* TiWO5 in Cm: r²SCAN volume of the conventional unit cell 184.1 Å³, number of atoms in the cell 14
* ordered In0.75Ga0.25P in P-43m: MACE-MPA-0 (machine-learned potential) cell volume 201.6 Å³, number of atoms in the cell 8
* Mg3Ag in P63/mmc: r²SCAN unit cell volume 158.4 Å³, number of atoms in the cell 8, volume per atom 19.80 Å³
* Cr3Si-type Mo3Pt: MS1 volume of the unit cell 122.7 Å³, number of atoms in the cell 8
* LaYMgAl in P4mm: PET-OMat-S (machine-learned potential) unit cell volume 109.2 Å³, number of atoms in the cell 4
* C15 TaCo2 in Fd-3m: HSE06 (remark: doubtful) volume of the unit cell (24 atoms) 325.1 Å³
* Ca2Fe2Ge2N in C2/m: PBEsol unit cell volume (14 atoms) 223.3 Å³, volume per atom 15.95 Å³
* hexagonal hafnium diboride: r²SCAN unit cell volume (Z = 1) 29.64 Å³, volume per atom 9.881 Å³
* LiIrSc2 in Fm-3m: LDA cell volume V 259.2 Å³, number of atoms in the cell 16
* AlSnSb in P-3m1: PBEsol unit cell volume (6 atoms) 188.5 Å³, volume per atom 31.41 Å³
* Zr3C in R-3m: PBEsol cell volume V (hexagonal axes) 217.8 Å³, number of formula units Z 3
* Na2ErSbS4 in P2/m: r²SCAN cell volume (8 atoms) 179.8 Å³
* Sc3Pt2Ga in Immm: MACE-MPA-0 (machine-learned potential) unit cell volume (12 atoms) 227.9 Å³
* Ti2Ni6B in Fm-3m: PBEsol conventional cell volume 395.8 Å³, number of formula units Z 4
* tetragonal zirconium trialuminide: vdW-DF2 unit cell volume 289.1 Å³, number of formula units Z 4
* ZrTiO4 in P4/mmm: MACE-MPA-0 (machine-learned potential) cell volume (6 atoms) 62.82 Å³, volume per atom 10.47 Å³